Calculated properties

MgZnSe2 in I-42d / r²SCAN / conventional cell volume 390.7 Å³ / number of formula units Z 4
Ba2CoAs2 in C2/m / r2SCAN+rVV10 / conventional cell volume (20 atoms) 586.2 Å³
Li2Ge2O5 in Ccc2 / r²SCAN / conventional cell volume 451.1 Å³ / number of atoms in the cell 36
V3SnN in R-3c / r²SCAN / conventional cell volume (hexagonal axes) 408.6 Å³ / number of atoms in the cell 30
K2CaSn2S4 in C2/m / r2SCAN+rVV10 / conventional cell volume 535.0 Å³ / number of formula units Z 2
Ba2ZnSn in P2_1/m / GGA-PBEsol / conventional cell volume 288.1 Å³ / number of atoms in the cell 8
LiSc3O3 in Pm-3m / r²SCAN / conventional cell volume 83.72 Å³ / number of atoms in the cell 7 / volume per atom 11.96 Å³
SrCaSn in P-62m / r²SCAN / conventional cell volume 316.0 Å³ / number of atoms in the cell 9
HgPbS2 in P-4m2 / r²SCAN / conventional cell volume (4 atoms) 122.4 Å³ / volume per atom 30.60 Å³
K2CoO3 in C2/m / r2SCAN+rVV10 / conventional cell volume (24 atoms) 396.5 Å³
W2CSi in Pmm2 / SCAN / conventional cell volume (4 atoms) 51.68 Å³
Pd4Cu in Fmmm / EAM (force field) / conventional cell volume (20 atoms) 284.8 Å³